DFT results

| Crystal | Symmetry | Method | Result |
|---|---|---|---|
| TiRe3N2 | P63/mmc | r2SCAN | volume of the unit cell 135.7 Å³; number of atoms in the cell 12 |
| Ba2Sn3S8 | No. 7 | HSE06 | cell volume V (Z = 2) 795.9 Å³ |
| alpha-BeCl2 | Ibam | r2SCAN+rVV10 | volume of the conventional unit cell (Z = 4) 259.0 Å³; volume per atom 21.58 Å³ |
| V4CrMn3 | No. 123 | PBEsol | volume of the conventional unit cell 92.37 Å³; number of formula units Z 1; volume per atom 11.55 Å³ |